Computed values

At the r2SCAN level, AlSrSi2 [#62] shows a mean Bader charge (Sr) of 1.37 e, a mean Bader charge (Al) of 1.69 e and a mean Bader charge (Si) of -1.53 e.
At the r2SCAN level, AlPd7Ge2 [#139] shows a mean Bader charge (Pd) of -0.38 e, a mean Bader charge (Al) of 1.69 e and a mean Bader charge (Ge) of 0.50 e.